First-principles data

When IrLiNa2O4 (P2/m, no. 10) is calculated with r²SCAN, the Cv(50 K) is 16.8 J/(mol K), the Cv(100 K) is 58.4 J/(mol K), the Cv(200 K) is 124.0 J/(mol K), the Cv(298 K) is 156.0 J/(mol K), the Cv(600 K) is 186.4 J/(mol K) and the Cv(1000 K) is 194.4 J/(mol K).
When LaPt2In (P63/mmc) is calculated with r²SCAN, the hull distance is 5 meV/atom, the atomisation energy per atom is 5.45 eV/atom, the density of states at the Fermi level is 0.49 per eV per atom, the unrenormalized Sommerfeld coefficient γ0 is 4.56 mJ/(mol K²), the volumetric mass density is 12.13 g/cc and the heat of formation with spin-orbit effects included is -0.985 eV/atom.
We ran r²SCAN on ordered CuSiAs1.5P0.5 (C2, no. 5) and found that its hull distance is 51 meV/atom, its atomisation energy per atom is 3.72 eV/atom, its density of states at the Fermi level is 0.51 per eV per atom, its unrenormalized Sommerfeld coefficient γ0 is 4.76 mJ/(mol K²) and its volumetric mass density is 4.65 g/cc.
When ErNaO2 (R-3m, no. 166) is calculated with r²SCAN, the vibrational entropy at 50 K is 6.0 J/(mol K), the vibrational entropy at 100 K is 23.6 J/(mol K), the vibrational entropy at 200 K is 62.0 J/(mol K), the vibrational entropy at 298 K is 92.8 J/(mol K), the vibrational entropy at 600 K is 156.4 J/(mol K) and the vibrational entropy at 1000 K is 206.0 J/(mol K).
We ran r²SCAN on Ba2InSn6 (P-3m1) and found that its hull distance is 46 meV/atom, its atomisation energy per atom is 3.32 eV/atom, its density of states at the Fermi level is 0.41 per eV per atom, its unrenormalized Sommerfeld coefficient γ0 is 8.73 mJ/(mol K²), its volumetric mass density is 6.53 g/cc and its heat of formation with spin-orbit effects included is -0.431 eV/atom.
When RhTi5 (Cmcm, no. 63) is calculated with r2SCAN, harmonic, at constant volume, the lattice specific heat at 298 K in the harmonic approximation (r2SCAN) is 139.8 J/(mol K).
We ran PBEsol+DMFT on IrNi4PtRu2Si4 (I4mm, no. 107) and found that its electronic specific heat coefficient is 31.63 mJ/(mol K²).
We ran PBEsol+DMFT on CaCr2B6 (Immm) and found that its electronic specific heat coefficient is 10.764 mJ/(mol K²).
When HInO2 (Pmn2_1, no. 31) is calculated with r²SCAN, the Cv(50 K) is 8.8 J/(mol K), the Cv(100 K) is 24.4 J/(mol K), the Cv(200 K) is 48.8 J/(mol K), the Cv(298 K) is 61.6 J/(mol K), the Cv(600 K) is 79.6 J/(mol K) and the Cv(1000 K) is 88.8 J/(mol K).
When NiTa (P4/nmm, no. 129) (+0.75% isotropic strain within the (001) plane) is calculated with PBEsol+DMFT, the electronic specific heat coefficient is 2.864 mJ/(mol K²).
When NiTe2V (Pmna, no. 53) (double counting: fixed, bands: pbesol, kelvin: 600) is calculated with PBEsol+DMFT at 600 K with a fixed double counting, the minimum of the magnetic-ion character at the VBM and at the CBM (DMFT, 0 if gapless or if the gap is set by a wide band) is 0.00 % and the electronic heat capacity coefficient by DMFT is 11.6 mJ/(mol K²).
We ran r2SCAN+rVV10 on In2PaBr6 (P21/c) and found that its vibrational entropy at 50 K is 136.8 J/(mol K), its vibrational entropy at 100 K is 257.4 J/(mol K), its vibrational entropy at 200 K is 401.4 J/(mol K), its vibrational entropy at 298 K is 488.7 J/(mol K), its vibrational entropy at 600 K is 644.4 J/(mol K) and its vibrational entropy at 1000 K is 758.7 J/(mol K).